First-principles data

Compound & Space group & Case & Method & Remark & Result & measured \\
\hline
Cu$_{2}$KF$_{5}$ & Imma, orthorhombic & - & r2SCAN+U & - & energy above hull 48 meV/atom; density 3.83 g/cm³ & - \\
Mn4GeS8 & R-3m & - & HSE06 hybrid DFT & - & calculated band gap 0.00 eV & - \\
P42/mnm SnO2(110) on F-43m GaN(110) & - & - & r2SCAN+rVV10 with HSE06 band edges & - & valence offset (film less substrate) -2.27 eV; conduction offset (film less substrate) -2.42 eV & - \\
CrMnLaCaO$_{6}$ & Pc, monoclinic & - & r2SCAN+U and HSE06 & - & strongest infrared line 553 cm-1; strongest infrared line's intensity 1495 km/mol; total infrared intensity 12804 km/mol; highest polar longitudinal frequency 759 cm-1 & - \\
WMo$_{3}$Ta$_{2}$ & Cmmm, orthorhombic & - & PET-OMat-S (machine-learned potential) & - & energy of formation -0.15 eV/atom & - \\
CaZnOTe & P63mc & on the lattice of SrZnOTe & DFT (PBEsol) & - & calculated smallest direct gap 1.524 eV & - \\
Co$_{6}$OF$_{11}$ & Cm, monoclinic & - & r2SCAN+U & - & elastic constant (C46) 17.9 GPa & - \\
Pd$_{6}$Ba$_{2}$BP & R-3m, rhombohedral & - & r2SCAN meta-GGA & - & reflectance (450 nm) 42 %; reflectance (550 nm) 44 %; reflectance (633 nm) 52 %; reflectance (650 nm) 51 % & - \\
Au$_{2}$BaGe$_{2}$ & P4/nmm, tetragonal & - & r2SCAN meta-GGA & - & bulk modulus 74 GPa & - \\
Ni$_{2}$Ta$_{3}$ & I4/mmm, tetragonal & (110)-oriented surface, 6.7 Å slab & DFT-LDA & - & density of states within about 0.2 eV of the Fermi level 1.338 states/eV per atom & - \\
ε-HfH2 & I4/mmm & dilute Y solute on Hf's site & r2SCAN meta-GGA & with a chemical potential of -0.38 eV for the replaced atom & heat of solution from its element -0.81 eV & - \\
anorpiment (As$_{2}$S$_{3}$) & P-1, triclinic & (001)-oriented surface, S termination above As, S, As, S and S, from the bulk band edges & HSE06 hybrid DFT & - & surface electron affinity 3.38 eV & - \\
rutile SnO$_{2}$ & - & structure relaxed at the r²SCAN level & RPA & - & bulk modulus 208 GPa & bulk modulus 212.3 GPa (cassiterite (rutile structure), 298 K, adiabatic) \\
Li$_{2}$Rb$_{2}$OBr$_{2}$ & I4/mmm, tetragonal & - & MACE-MPA-0 (machine-learned potential) & without LO-TO splitting & top optical phonon 404 cm-1 & - \\
P6/mmm NdGa2(10-12) on R-3c AlF3(11-20) & - & - & r2SCAN+rVV10 & - & shortest distance across 2.18 Å; interface dipole -1.35 eV & - \\
AgIrS$_{2}$O$_{8}$ & C2/m, monoclinic & - & r2SCAN meta-GGA & - & electrons per atom (filled shells, O 2p) 4.8; band centre from the valence band top (filled shells, O 2p) -5.14 eV & - \\
Mg3ZrIr4 & P4/mmm & - & r2SCAN meta-GGA & - & unscreened plasma energy of free electrons 6.25 eV; least unscreened plasma energy over polarisations 6.13 eV; lowest plasmon 15.84 eV; plasmonic quality −ε1/ε2 at 633 nm 0.03; sunlight absorbed by an opaque piece 38 %; daylight through a 10 nm film 21 % & - \\
Al$_{2}$YN$_{3}$ & Cmc2$_{1}$, orthorhombic & - & r2SCAN meta-GGA & signs depend on the cell's orientation & electrons' part of the Pockels coefficient (r33) 0.56 pm/V; electrons' part of the Pockels coefficient (r13) -0.44 pm/V; electrons' part of the Pockels coefficient (r23) -0.39 pm/V; electrons' part of the Pockels coefficient (r51) -0.45 pm/V; electrons' part of the Pockels coefficient (r42) -0.39 pm/V & - \\
Pd$_{12}$TaY$_{3}$ & P4/mmm, tetragonal & - & r2SCAN meta-GGA & - & interband ε2 (0.5 eV) 17; interband ε2 (0.75 eV) 9.8; interband ε2 (1 eV) 11; interband ε2 (1.25 eV) 12; interband ε2 (1.5 eV) 17; interband ε2 (2 eV) 31 & - \\
hexagonal CaH$_{2}$ & - & initial symmetry P63/mmc & DFT-LDA & - & energy of formation -0.71 eV/atom & CaH2 (orthorhombic, C29 type, Pnma): formation enthalpy -45.1 kcal/mol \\
Sc3Ir2Zn & Cmmm & - & r2SCAN meta-GGA & - & reflectance (450 nm) 43 %; reflectance (550 nm) 53 %; reflectance (633 nm) 56 %; reflectance (650 nm) 56 % & - \\
PdMnRb$_{2}$Br$_{6}$ & Fm-3m, cubic & - & HSE06 hybrid DFT & - & sizes of the largest moments within atomic spheres (Mn) 4.38 μB; sizes of the largest moments within atomic spheres (Pd) 1.12 μB & - \\
Sc5PtCu2 & I4/mcm & - & r2SCAN meta-GGA & - & states at Fermi level with spin-orbit coupling 1.01 per eV per atom; cohesive energy with spin-orbit coupling 4.62 eV/atom & - \\
In$_{2}$SeS & R3m, rhombohedral & - & r2SCAN+rVV10 & - & electron density of states mass 1.1 m_e; effective density of conduction states at 300 K 2.9e+19 per cm³; distance to the next conduction band 1.59 eV; hole mass 0.34 m_e; hole density of states mass 1.7 m_e; effective density of valence states at 300 K 5.8e+19 per cm³ & - \\